monoclinic PdPtTe3 [P2_1/m, monoclinic] by r²SCAN+rVV10 => volume of the conventional unit cell 477.6 Å³, number of atoms in the cell 20
TiO2 [Fd-3m] by DFT-HSE06 => volume of the conventional unit cell (Z = 16) 581.4 Å³
Mg3Sc4Ru [P4/mmm] by DFT-PBEsol => volume of the conventional unit cell 169.8 Å³, number of formula units Z 1
orthorhombic ZnSn2O5 [Cmcm, orthorhombic] by SevenNet-l3i5 (machine-learned potential) => volume of the conventional unit cell 437.3 Å³, number of formula units Z 4
In2O3 [C2/m] by DFT-PBEsol => volume of the conventional unit cell (30 atoms) 367.5 Å³
Ba2CdO3 [P-3m1] by DFT-PBEsol => volume of the conventional unit cell 107.0 Å³, number of formula units Z 1
triclinic Cu2Hg3Ga2S2Cl6 [P-1, triclinic] by HSEsol => volume of the conventional unit cell (15 atoms) 433.1 Å³
tetragonal Rb2VF4 [I4/mmm, tetragonal] by DFT-r2SCAN => volume of the conventional unit cell 239.1 Å³, number of atoms in the cell 14
orthorhombic TiWN2 [Pmm2, orthorhombic] by DFT-r2SCAN => volume of the conventional unit cell (4 atoms) 39.53 Å³
hexagonal Cu3Sn [P6_3/mmc, hexagonal] by r²SCAN+rVV10 => volume of the conventional unit cell 111.0 Å³, number of atoms in the cell 8
monoclinic Mg8Ni3Rh [C2/m, monoclinic] by DFT-PBEsol => volume of the conventional unit cell 397.4 Å³, number of formula units Z 2
Pt7Ag [Fm-3m] by DFT-r2SCAN => volume of the conventional unit cell 493.5 Å³, number of formula units Z 4, volume per atom 15.42 Å³
Rb4OBr2 [I4/mmm] by DFT-HSE06 => volume of the conventional unit cell 522.5 Å³, number of atoms in the cell 14
Mg4NiRhCo2Sb4 [I222] by PET-OMat-S (machine-learned potential) => volume of the conventional unit cell (Z = 2) 453.2 Å³, volume per atom 18.88 Å³
orthorhombic AuCu4Sn3 [Pmm2, orthorhombic] by DFT-PBEsol => volume of the conventional unit cell 141.5 Å³, number of formula units Z 1, volume per atom 17.69 Å³
tetragonal CsCuIn2S4 [I-4m2, tetragonal] by DFT-r2SCAN => volume of the conventional unit cell (Z = 2) 405.8 Å³, volume per atom 25.36 Å³